Simulation summary

formula; symmetry; case; method; result
nickel diselenide; Pa3̄; -; PBEsol+DMFT; "largest lasting moment of a d shell in the paramagnet 0.225 μB; largest instantaneous moment of a d shell 1.080 μB; mass enhancement of the quasiparticles 1.426"
ZrRuI₆; P31m; neutral Zr-on-I antisite defect (site 2 of 2), 24 atoms per supercell; PBEsol+DMFT; "largest lasting moment of a d shell in the paramagnet 0.853 μB; largest instantaneous moment of a d shell 1.510 μB"
CrHfCN; I4̄m2; -; PBEsol+DMFT; "largest lasting moment of a d shell in the paramagnet 2.854 μB; largest instantaneous moment of a d shell 3.149 μB"
Sr₂FeZnO₆; Fm3̄m; at 3 GPa; PBEsol+DMFT; "largest lasting moment of a d shell in the paramagnet 2.876 μB; largest instantaneous moment of a d shell 3.144 μB"
AgMnF₃; Pm3̄m; -; PBEsol+DMFT; "largest lasting moment of a d shell in the paramagnet 4.890 μB; largest instantaneous moment of a d shell 4.901 μB"
Ba₂Pd₃P₃; Immm; -; PBEsol+DMFT; "largest lasting moment of a d shell in the paramagnet 0.019 μB; largest instantaneous moment of a d shell 0.688 μB; mass enhancement of the quasiparticles 1.007"
ScIrCo₂; P4/mmm; -; PBEsol+DMFT; "largest lasting moment of a d shell in the paramagnet 0.563 μB; largest instantaneous moment of a d shell 1.539 μB; mass enhancement of the quasiparticles 1.707"
NiAsS; Pca21; (010) surface, 5.6 Å film; PBEsol+DMFT; "largest lasting moment of a d shell in the paramagnet 0.276 μB; largest instantaneous moment of a d shell 1.061 μB; mass enhancement of the quasiparticles 1.489"
MgMnZn6; Amm2; (010) surface, 4.1 Å film; PBEsol+DMFT; "largest lasting moment of a d shell in the paramagnet 3.027 μB; largest instantaneous moment of a d shell 3.214 μB"
Zr₄MoN₄; I4/m; (001)-plane biaxial strain: -0.75%; PBEsol+DMFT; "largest lasting moment of a d shell in the paramagnet 0.128 μB; largest instantaneous moment of a d shell 1.726 μB; mass enhancement of the quasiparticles 1.082"
Co₂Pd₂Fe; I4mm; -; PBEsol+DMFT; "largest lasting moment of a d shell in the paramagnet 2.516 μB; largest instantaneous moment of a d shell 2.771 μB"
Ag2Co2TeO6; C2/m; -; PBEsol+DMFT; "largest lasting moment of a d shell in the paramagnet 2.872 μB; largest instantaneous moment of a d shell 2.897 μB"